First-principles data

r2SCAN predicts that La2Cr3O12 (space group C222, No. 21) has a unit cell volume (34 atoms) of 629.7 Å³.
r2SCAN predicts that CuAlS2 (space group R-3m) has a conventional cell volume (hexagonal axes) of 222.0 Å³ and a number of formula units Z of 3.
r2SCAN gives Ca5CdPb3 (space group P63/mcm) a unit cell volume of 544.0 Å³ and a number of formula units Z of 2.
r2SCAN predicts that Sn5SSe2Te2 (space group R3m, No. 160) has a conventional cell volume (hexagonal axes) of 876.4 Å³ and a number of formula units Z of 3.
r²SCAN+rVV10 predicts that matlockite-type praseodymium oxychloride has a cell volume (Z = 2) of 113.0 Å³.
LDA gives alpha-quartz silicon dioxide a unit cell volume (Z = 3) of 103.3 Å³.
r2SCAN gives Ir4Ni4Ge3Si5 (space group Pm) a unit-cell volume of 219.5 Å³, a number of formula units Z of 1 and a volume per atom of 13.72 Å³.
MACE-MPA-0+D3(BJ) (machine-learned potential) gives Na2Li2ZrO4 (space group C2/m) a unit-cell volume (18 atoms) of 217.0 Å³.
PBEsol gives YPd2Sn (space group Fm-3m) a volume of the unit cell (16 atoms) of 300.0 Å³ and a volume per atom of 18.75 Å³.
N12 gives MgRh5 (space group P-62m, No. 189) a conventional cell volume (6 atoms) of 83.96 Å³.
PET-OMat-S (machine-learned potential) predicts that Ca3ZnO (space group Pm-3m, No. 221) has a unit-cell volume of 113.8 Å³ and a number of formula units Z of 1.
r²SCAN+D4 gives Ta3Nb2O11ClF (space group P1, No. 1) a cell volume of 553.3 Å³ and a number of formula units Z of 2.
PBE predicts that Cs3Ba2As2I (space group P4/nmm) has a cell volume (16 atoms) of 815.5 Å³.
r²SCAN+rVV10 gives C20H12N4S2Se2 (space group P2_1/c, No. 14) a unit cell volume of 889.6 Å³ and a number of atoms in the cell of 80.
r2SCAN gives Li2PdCd (space group Fm-3m) a cell volume V of 239.0 Å³, a number of atoms in the cell of 16 and a volume per atom of 14.94 Å³.
PBE predicts that Ba2Pd7Hg3O14 (space group C2/m, No. 12) has a conventional cell volume (52 atoms) of 760.9 Å³.
r2SCAN gives Co5NiPt2 (space group Amm2, No. 38) a conventional cell volume of 193.7 Å³ and a number of atoms in the cell of 16.
PBEsol gives ScPt2Si (space group Cmcm, No. 63) a volume of the unit cell of 250.0 Å³ and a number of formula units Z of 4.
r2SCAN predicts that SrBe2PAs (space group I4mm) has a volume of the unit cell of 177.2 Å³, a number of formula units Z of 2 and a volume per atom of 17.72 Å³.
MS0 gives MgScZr (space group I4mm) a unit-cell volume of 141.7 Å³, a number of atoms in the cell of 6 and a volume per atom of 23.62 Å³.
PBEsol predicts that Y4AgAl3 (space group P4/mmm, No. 123) has a volume of the conventional unit cell (Z = 1) of 182.5 Å³.
LDA gives Bi2SbS3 (space group P3m1, No. 156) a unit-cell volume of 301.7 Å³, a number of formula units Z of 2 and a volume per atom of 25.14 Å³.
r2SCAN gives Sc3Hf2Si4 (space group P4_12_12, No. 92) a volume of the unit cell of 664.2 Å³ and a number of atoms in the cell of 36.
r²SCAN+rVV10 predicts that calcium zirconium selenide (space group Pnma, No. 62) has a unit cell volume of 492.2 Å³ and a number of atoms in the cell of 20.